Simulation summary

Au5Mn [#59] by GGA-PBEsol => density of states within about 0.4 eV of the Fermi level 0.385 states/eV per atom, spin polarisation near the Fermi level -29.20 %, largest spin moment on one atom 3.958 μB
Ga4Mn [#166], Fe-for-Ga substitution, site fraction 1/24 by r²SCAN => density of states within about 0.4 eV of the Fermi level 0.295 states/eV per atom, spin polarisation near the Fermi level -14.94 %, net spin moment of the cell 2.667 μB, largest spin moment on one atom 2.791 μB
MoNb2TaS8 [#187], [1-100] axis strained uniaxially by +1.5% by vdW-DF-cx => density of states within about 0.4 eV of the Fermi level 0.538 states/eV per atom
BiMn2Se [#12] by r²SCAN => density of states within about 0.4 eV of the Fermi level 0.255 states/eV per atom, spin polarisation near the Fermi level 24.75 %, highest zone-centre vibration of the computed cell 188.4 cm⁻¹, largest spin moment on one atom 4.452 μB
Fe8V4Y [#139], Ta-for-vanadium substitution, site fraction 1/8 by r²SCAN (remark: doubtful) => density of states within about 0.4 eV of the Fermi level 0.771 states/eV per atom, spin polarisation near the Fermi level -2.90 %, net spin moment of the cell 21.35 μB, largest spin moment on one atom 2.309 μB
Ac2VAlO6 [Fm-3m], Pb substituting for Al, 1 in 4 by r²SCAN (remark: doubtful: the run may have ended in a false, metastable or unconverged electronic or spin state) => density of states within about 0.4 eV of the Fermi level 0.314 states/eV per atom, spin polarisation near the Fermi level 99.78 %
Sn4Au4LaSr [#99], superlattice, 1/1 stacking by OFR2 => density of states within about 0.4 eV of the Fermi level 0.397 states/eV per atom
MgCa3Sr [#221], Y-for-Sr substitution, site fraction 1/6 by vdW-DF => density of states within about 0.4 eV of the Fermi level 1.119 states/eV per atom
Nb3TiSi2Sn2 [#187] by r²SCAN => density of states within about 0.4 eV of the Fermi level 0.504 states/eV per atom, energy relative to the P3m1 order -0.034 meV/atom
CdPd4O8 [#166] by LDA => density of states within about 0.4 eV of the Fermi level 0.613 states/eV per atom
A15 Cr3Si, Nb-for-Si substitution, site fraction 1/8 by HSE => density of states within about 0.4 eV of the Fermi level 0.500 states/eV per atom
Zr2Lu3YP6 [#38], under biaxial strain of -0.75% in the (010) plane by HSE => density of states within about 0.4 eV of the Fermi level 0.214 states/eV per atom, energy relative to the unstrained cell 2.100 meV/atom, mean in-plane stress, positive in tension -2.284 GPa
Ni4LaB [#162] by r²SCAN => density of states within about 0.4 eV of the Fermi level 0.548 states/eV per atom
V4AgAuS8 [Cm], at 3 GPa by rSCAN => density of states within about 0.4 eV of the Fermi level 0.565 states/eV per atom
Al6W3Ta2 [#38] by r²SCAN => density of states within about 0.4 eV of the Fermi level 0.443 states/eV per atom
Sn3Ge2Si7 [#8] by GGA-PBEsol => density of states within about 0.4 eV of the Fermi level 0.131 states/eV per atom, shear modulus (Hill average) 38.01 GPa, Young's modulus (Hill average) 96.63 GPa, Poisson's ratio (Hill average) 0.271, Vickers hardness (empirical estimate) 5.739 GPa, longitudinal speed of sound in a polycrystal 5.429 km/s
RuPdBaGe2 [#119] by GGA-PBEsol => density of states within about 0.4 eV of the Fermi level 0.396 states/eV per atom
HfTaTe2Se2 [Cm] by r2SCAN+rVV10 => density of states within about 0.4 eV of the Fermi level 0.432 states/eV per atom
InAu2PdNi [#156] by mTASK => density of states within about 0.4 eV of the Fermi level 0.536 states/eV per atom
Au4Ni2RuFe [#99], superlattice, 1/1 stacking by v2-sregTM => density of states within about 0.4 eV of the Fermi level 0.895 states/eV per atom, spin polarisation near the Fermi level -25.27 %, largest spin moment on one atom 2.876 μB
HfNi4Al3 [P4/mmm], neutral Hf vacancy, 32-atom cell by MS0 => density of states within about 0.4 eV of the Fermi level 0.567 states/eV per atom
AlMoTi6C4 [#187] by SOGGA => density of states within about 0.4 eV of the Fermi level 0.477 states/eV per atom
Co6Mn5Si [#71] by r²SCAN => density of states within about 0.4 eV of the Fermi level 0.543 states/eV per atom, spin polarisation near the Fermi level 78.68 %, largest spin moment on one atom 3.098 μB
Bi4P3Se [Pm] by r²SCAN => density of states within about 0.4 eV of the Fermi level 0.332 states/eV per atom